Calculated properties

We ran r2SCAN on RuGa₆ (Cmcm) and found that its absorption cross section per unit volume of a small sphere in water from 400 to 700 nm is 7.7 μm²/μm³ and its absorption cross section per unit volume of a small sphere in water from 700 to 1350 nm is 2.8 μm²/μm³.
We ran r2SCAN+U on rhombohedral CoZrF6 (R-3) (at 300 K) and found that its Λ_median of heat-carrying phonons is 6.2 nm, its thermal-conductivity-weighted median phonon group velocity is 2.4 km/s and its median lifetime of heat-carrying phonons is 2.5 ps.
When Ta8MoGa2Sn (Cccm) is calculated with PBEsol, the modulus of elasticity in shear is 45 GPa and the Young's modulus of elasticity is 124 GPa.
When Y₄GaN₃ (P6₃/mmc) is calculated with r2SCAN, the stiffness matrix element C11 is 244 GPa, the stiffness matrix element C12 is 71.6 GPa, the stiffness matrix element C13 is 61.9 GPa, the stiffness matrix element C33 is 228 GPa and the stiffness matrix element C44 is 80.1 GPa.
When γ-SnF₂ is calculated with r2SCAN + SOC, the VB spin splitting is 0.00 meV and the spin splitting Δ_CB is 5 meV.
We ran r2SCAN+rVV10 on Cs₂RbPbBr₅ (Immm) and found that its electron density-of-states effective mass is 1.9 m_e, its N_c at 300 K is 6.5e+19 cm^-3, its energy distance from the lowest conduction band to the next is 0.72 eV, its hole effective mass m_h* is 0.57 m_e, its hole density-of-states effective mass is 2.0 m_e and its valence band effective density of states N_v at 300 K is 7.1e+19 cm^-3.
We ran r2SCAN+rVV10 on Fm-3m Al(111) on R-3m Sb2Te2Se(0001) and found that its minimum atom–atom distance between film and substrate is 2.96 Å and its interface dipole is -0.17 eV.
We ran r2SCAN+U on ZnTiMo(PO₄)₃ (R3c) and found that its shortest P–O bond length is 1.49 Å, its shortest Ti–O bond length is 1.89 Å, its shortest Mo–O bond length is 2.04 Å and its shortest Zn–O bond length is 2.13 Å.
We ran r2SCAN with HSE06 band edges on V_O in CaTiTeO₆ (P312) (remark: further charges may be stable) and found that its (0/2+) defect level above the top of the valence band is 2.20 eV and its (0/2+) defect level below the bottom of the conduction band is 2.10 eV.
When MgGa₆Al₃ (P2₁/m) is calculated with r2SCAN, the average volume of magnesium atoms by Bader partitioning is 6.6 Å³, the average volume of gallium atoms by Bader partitioning is 20.5 Å³ and the average volume of aluminum atoms by Bader partitioning is 14.1 Å³.
When Ca₂Au₃In₆ (P6̄2m) is calculated with r2SCAN, the product of resistivity and electron mean free path along the least favourable axis is 38.7 ×10⁻¹⁶ Ω m².
We ran r2SCAN on RbTa₃O₆(SeO₃)₂ (P3̄m1) and found that its number of electrons in occupied 4p states per Rb atom is 6.0, its occupied Rb 4p band centre relative to the VBM is -8.29 eV, its number of electrons in occupied 5d states per Ta atom is 2.3, its occupied Ta 5d band centre relative to the VBM is -3.77 eV, its number of electrons in occupied 4p states per Se atom is 2.1 and its occupied Se 4p band centre relative to the VBM is -4.73 eV.
We ran r2SCAN+rVV10 on C10H8AgClN2 (C2/c) and found that its average Ag Bader charge is 0.61 e, its average C Bader charge is 0.19 e, its average N Bader charge is -1.29 e, its average H Bader charge is 0.09 e and its average Cl Bader charge is -0.71 e.
When P63/mmc InGaO3(10-12) on P-3m1 ZrSe2(0001), fit 2 is calculated with r2SCAN+rVV10, the work of separation W_sep is 0.355 J/m^2, the minimum atom–atom distance between film and substrate is 2.12 Å and the interface dipole is 0.239 eV.
When ordered Zn₀.₅Cd₀.₅At₂ (P2/m) is calculated with r2SCAN+D3(BJ), the ω_max(Γ) of the simulation cell is 134.7 1/cm and the energy of mixing ΔE_mix (reference states: CdAt₂ and ZnAt₂, both in space group P3̄m1) is 7.680 meV atom⁻¹.
We ran PET-MAD-S 1.6 (machine-learned potential) on Ca₃PdGa₃Sn₂ (P6̄2m) and found that its mean atomic volume is 22.8 Å^3/atom.
We ran r2SCAN on the 99Ru Mössbauer spectrum of RuZn₂Si (P6₃/mmc) and found that its Ru Mössbauer isomer shift with respect to ruthenium metal is -0.19 mm/s, its electric quadrupole interaction parameter eQV_zz for ruthenium is -1.05 mm/s, its V_zz at the Ru nucleus is -13.5 ×10²¹ V/m² and its asymmetry parameter of the electric field gradient at Ru is 0.00.
We ran r2SCAN + SOC on electrons in C₆H₄CdN₄S₂ (P2₁/m) (remark: The electrons are so heavy that they may hop rather than move in bands, which the calculation assumes) and found that its highest power factor normalised by the relaxation time at 300 K is 8.3 ×10¹⁰ W/(m K² s), its highest power factor normalised by the relaxation time at 600 K is 9.0 ×10¹⁰ W/(m K² s) and its highest power factor normalised by the relaxation time at 900 K is 7.8 ×10¹⁰ W/(m K² s).
When LaCu2Ag (Cmcm) is calculated with r2SCAN, the imaginary part of the interband dielectric function at 0.5 eV is 103, the imaginary part of the interband dielectric function at 0.75 eV is 60, the imaginary part of the interband dielectric function at 1 eV is 43, the imaginary part of the interband dielectric function at 1.25 eV is 29, the imaginary part of the interband dielectric function at 1.5 eV is 18 and the imaginary part of the interband dielectric function at 2 eV is 9.9.
When NaBa₃IrO₆ (R3̄c) is calculated with r2SCAN, the rms vibrational amplitude of sodium in the c direction at 298 K is 0.088 Å, the √⟨u_⊥c²⟩ of Na at 298 K is 0.107 Å, the rms vibrational amplitude of barium in the c direction at 298 K is 0.083 Å, the √⟨u_⊥c²⟩ of Ba at 298 K is 0.082 Å, the rms vibrational amplitude of iridium in the c direction at 298 K is 0.062 Å and the √⟨u_⊥c²⟩ of Ir at 298 K is 0.061 Å.
We ran r2SCAN + SOC on IrSbS₄ (C2/m) (remark: The undoped crystal's own electrons and holes change the coefficient by 10 μV/K or more up to 10¹⁸ per cm³ at 900 K, and the second set's often at heavier doping and lower temperature too. Those values hang on the gap, and on giving electrons and holes the same relaxation time. r2SCAN usually makes a gap too narrow. HSE06 gives these bands a gap of 1.78 eV) and found that its relaxation-time-normalized electrical conductivity of the undoped crystal at 600 K is 0.00012 ×10¹⁸ per Ω m s and its relaxation-time-normalized electrical conductivity of the undoped crystal at 900 K is 0.011 ×10¹⁸ per Ω m s.
We ran r2SCAN on ScCo3Si2 (P6/mmm) and found that its incompressibility is 195 GPa.
We ran LDA on C14H10In2Cl4O4 (P-1) (remark: doubtful) and found that its hole effective mass m_h* harmonically averaged over directions is 4.438 m_e.
We ran r2SCAN on Y₂PtS (R3̄m) and found that its shortest Y–Pt bond length is 2.83 Å and its shortest Y–S bond length is 2.87 Å.
When MnPtAu6 (C2/m) is calculated with r2SCAN, the μ_0M is 0.38 T and the spin polarization of the density of states at the Fermi level is -16 %.
We ran r2SCAN+rVV10 on K₂CuVSe₄ (Fddd) and found that its ΔE_hull is 0.0 meV atom⁻¹, its cohesive energy (E_coh) is 3.76 eV atom⁻¹ and its calculated density is 3.95 g/cc.
We ran r2SCAN+rVV10 on 1L WSe₂/Tl (101̄0) and found that its work per unit area to rigidly separate the interface is 0.379 J/m^2, its sheet-to-surface distance is 3.12 Å, its work function Φ of the contact is 3.67 eV and its E_vac(with sheet) − E_vac(without sheet) is 0.314 eV.
We ran r2SCAN+rVV10 shifted to the HSE06 gap on GeTe₂ (Fdd2) and found that its refractive index in the long-wavelength limit is 3.10, its high-frequency relative permittivity is 9.60, its refractive index n (λ = 589 nm) is 3.84, its birefringence in the long-wavelength limit is 0.130, its optical anisotropy Δn (589 nm) is 0.307 and its optical absorption edge at 1 μm⁻¹ (direct transitions only) is 1.36 eV.
When chalcopyrite AgAlTe₂ (110) on top of hexagonal Al₅C₃N (0001) is calculated with r2SCAN+rVV10, the work of separation W_sep is 0.37 J/m^2, the minimum atom–atom distance between film and substrate is 2.06 Å and the interface dipole is 1.33 eV.
When Am₂O₂Se (P3̄m1) is calculated with r2SCAN, the imaginary part of the interband dielectric function at 3 eV is 2.2 and the imaginary part of the interband dielectric function at 5 eV is 5.4.
When Ag2PoAt (P-1) is calculated with r2SCAN+rVV10, the product of resistivity and electron mean free path along the least favourable axis is 448 ×10⁻¹⁶ Ω m².
We ran r2SCAN+rVV10 on Na₂NiCuAs₂ (P6̄m2) and found that its mean atomic volume is 19.5 Å^3/atom.